Calculated properties

Compound; Symmetry; Case; Method; Remark; Result
CaMn2Si2; I4/mmm; -; r2SCAN; -; "elastic modulus c11 147 GPa; elastic modulus c12 13.1 GPa; elastic modulus c13 39.5 GPa; elastic modulus c33 168 GPa; elastic modulus c44 61.1 GPa; elastic modulus c66 49.6 GPa"
K2PdS2; Immm; -; r²SCAN+D3(BJ); -; theoretical E_g^dir 1.864 eV
W3MoSe6S2; P3m1; T/K = 300; r²SCAN+rVV10; -; "a-axis phonon thermal conductivity κ_ph 72 W/(m K); lattice thermal conductivity κ_l in the b direction 72 W/(m K); lattice thermal conductivity κ_l in the c direction 1.4 W/(m K)"
Rb3Li2AuF9; P-3m1; -; HSE06; -; "theoretical smallest valence-to-conduction band separation at the same k-point 2.07 eV; theoretical fundamental gap including spin–orbit effects 2.03 eV"
FeBSi; C2/m; -; BEEF-vdW; -; magnetization M 0.19 μ_B/atom
CaLa2PtO6; P2_1/c; holes; r²SCAN + SOC; The holes are so heavy that they may hop rather than move in bands, which the calculation assumes; "300 K Seebeck coefficient when doped to 1e+18 carriers per cubic centimeter 721 uV/K; 300 K Seebeck coefficient when doped to 1e+19 carriers per cubic centimeter 522 uV/K; 300 K Seebeck coefficient when doped to 1e+20 carriers per cubic centimeter 326 uV/K; 300 K Seebeck coefficient when doped to 1e+21 carriers per cubic centimeter 143 uV/K"
TiGe2; I4/mmm; -; RPA@r²SCAN; -; formation enthalpy -0.20 eV atom⁻¹
Sc4Zn2InGa; R-3m; -; r2SCAN; -; mean imaginary part of the interband dielectric function from 800 to 2500 nm 21
CaPdP2O7; Imma; -; r²SCAN + SOC; The undoped crystal's own electrons and holes change the coefficient by 10 μV/K or more up to 10¹⁸ per cm³ at 600 K and up to 10¹⁹ at 900 K, and the second set's often at heavier doping and lower temperature too. Those values hang on the gap, and on giving electrons and holes the same relaxation time. r2SCAN usually makes a gap too narrow. HSE06 gives these bands a gap of 2.38 eV; "a-axis electrical conductivity per relaxation time σ/τ of the undoped material at 600 K 0.047 ×10¹⁸ per Ω m s; a-axis electrical conductivity per relaxation time σ/τ of the undoped material at 900 K 0.80 ×10¹⁸ per Ω m s; undoped conductivity σ along lattice vector b divided by scattering time τ at 600 K 0.00028 ×10¹⁸ per Ω m s; undoped conductivity σ along lattice vector b divided by scattering time τ at 900 K 0.0044 ×10¹⁸ per Ω m s; ratio of c-axis electrical conductivity to relaxation time at 600 K without doping 0.0026 ×10¹⁸ per Ω m s; ratio of c-axis electrical conductivity to relaxation time at 900 K without doping 0.029 ×10¹⁸ per Ω m s"
K3Mn2Br2Cl5; I4/mmm; -; r²SCAN+U+rVV10; -; "average net Bader charge per K atom 0.88 e; average net Bader charge per Mn atom 1.44 e; average net Bader charge per Br atom -0.78 e; average net Bader charge per Cl atom -0.79 e"
Sr2Ni4ZnSb3; P-4m2; -; r2SCAN; -; "plasma energy ħω_p 3.95 eV; Fermi-surface rms average of v_F 4.74 ×10⁵ m/s; ρ_0λ product 15.8 ×10⁻¹⁶ Ω m²; plasma frequency along the direction where it is lowest 3.25 eV; maximum plasma frequency 4.26 eV; product of resistivity and electron mean free path along the most favourable axis 13.3 ×10⁻¹⁶ Ω m²"
Li4Pd3Ga; R3m; (10-11) surface; r2SCAN; -; E_surf 0.89 J m-2